We ran r2SCAN+U on the magnesium manganese fluoride Mg₂MnF₆ [P4₂/mnm, No. 136] and found that its second-order elastic constant C11 is 130 GPa, its second-order elastic constant C12 is 94.0 GPa, its second-order elastic constant C13 is 69.8 GPa, its second-order elastic constant C33 is 192 GPa, its second-order elastic constant C44 is 43.1 GPa and its second-order elastic constant C66 is 90.4 GPa. When ZrInBi intermetallic [I4/mmm, No. 139] is calculated with r2SCAN+rVV10, the second-order elastic constant C11 is 88.5 GPa, the second-order elastic constant C12 is 77.7 GPa, the second-order elastic constant C13 is 48.3 GPa, the second-order elastic constant C33 is 145 GPa, the second-order elastic constant C44 is 31.9 GPa and the second-order elastic constant C66 is 56.3 GPa. We ran r²SCAN on Ca₃Ag₂Zn₉ intermetallic [Immm, No. 71] and found that its second-order elastic constant C44 is 27.5 GPa, its second-order elastic constant C55 is 31.3 GPa and its second-order elastic constant C66 is 41.8 GPa. When M′-type SmTaO₄ is calculated with r²SCAN, the second-order elastic constant C46 is -8.5 GPa. We ran r²SCAN on Sr₃Ga₂Sn₄ intermetallic [C2/m, No. 12] and found that its second-order elastic constant C44 is 22.8 GPa, its second-order elastic constant C55 is 21.8 GPa, its second-order elastic constant C66 is 31.4 GPa, its second-order elastic constant C15 is 3.8 GPa, its second-order elastic constant C25 is -5.9 GPa and its second-order elastic constant C35 is -5.5 GPa. When YBiTe [I4/mmm] is calculated with r2SCAN+rVV10, the second-order elastic constant C11 is 113 GPa, the second-order elastic constant C12 is 64.0 GPa, the second-order elastic constant C13 is 24.9 GPa, the second-order elastic constant C33 is 115 GPa, the second-order elastic constant C44 is 23.4 GPa and the second-order elastic constant C66 is 65.1 GPa. When Ca₂Ag₃InGa₄ intermetallic [P4̄m2, No. 115] is calculated with r²SCAN, the second-order elastic constant C11 is 85.7 GPa, the second-order elastic constant C12 is 45.7 GPa, the second-order elastic constant C13 is 56.9 GPa, the second-order elastic constant C33 is 98.6 GPa, the second-order elastic constant C44 is 22.9 GPa and the second-order elastic constant C66 is 25.5 GPa. When Bi3B6O14 [P1] is calculated with r²SCAN, the second-order elastic constant C11 is 188 GPa, the second-order elastic constant C12 is 41.5 GPa, the second-order elastic constant C13 is 24.5 GPa, the second-order elastic constant C22 is 126 GPa, the second-order elastic constant C23 is 38.8 GPa and the second-order elastic constant C33 is 152 GPa. We ran r²SCAN on the sodium palladium fluoride Na₂PdF₄ [P2₁/c, No. 14] and found that its second-order elastic constant C46 is 1.7 GPa. When the strontium indium germanide Sr₂In₂Ge₃ [C2/m, No. 12] is calculated with r²SCAN, the second-order elastic constant C44 is 32.4 GPa, the second-order elastic constant C55 is 29.4 GPa, the second-order elastic constant C66 is 21.4 GPa, the second-order elastic constant C15 is -7.3 GPa, the second-order elastic constant C25 is 4.4 GPa and the second-order elastic constant C35 is -5.5 GPa. When the barium calcium magnesium telluride BaCa₂MgTe₄ [Cmcm, No. 63] is calculated with r2SCAN+rVV10, the second-order elastic constant C11 is 71.1 GPa, the second-order elastic constant C12 is 27.4 GPa, the second-order elastic constant C13 is 20.4 GPa, the second-order elastic constant C22 is 57.8 GPa, the second-order elastic constant C23 is 21.8 GPa and the second-order elastic constant C33 is 55.8 GPa. When B3 Ca4 Dy1 O10 [Cm, No. 8] is calculated with r²SCAN, the second-order elastic constant C46 is 5.1 GPa. When P2 Rb1 S7 V1 [C2, No. 5] is calculated with r2SCAN+rVV10, the second-order elastic constant C11 is 82.1 GPa, the second-order elastic constant C12 is 15.8 GPa, the second-order elastic constant C13 is 11.4 GPa, the second-order elastic constant C22 is 53.6 GPa, the second-order elastic constant C23 is 7.7 GPa and the second-order elastic constant C33 is 29.5 GPa. We ran r²SCAN on the titanium molybdenum iron boride Ti₂MoFe₅B₂ [P4/mbm, No. 127] and found that its second-order elastic constant C11 is 473 GPa, its second-order elastic constant C12 is 174 GPa, its second-order elastic constant C13 is 162 GPa, its second-order elastic constant C33 is 519 GPa, its second-order elastic constant C44 is 175 GPa and its second-order elastic constant C66 is 178 GPa. When V₄Cr₃Ru intermetallic [Pmmm, No. 47] is calculated with r²SCAN, the second-order elastic constant C44 is 133 GPa, the second-order elastic constant C55 is 78.9 GPa and the second-order elastic constant C66 is 58.4 GPa. We ran r2SCAN+rVV10 on Al2 Br6 I2 Pb1 [C2/m, No. 12] and found that its second-order elastic constant C11 is 20.2 GPa, its second-order elastic constant C12 is 9.5 GPa, its second-order elastic constant C13 is 8.1 GPa, its second-order elastic constant C22 is 9.6 GPa, its second-order elastic constant C23 is 7.9 GPa and its second-order elastic constant C33 is 21.1 GPa.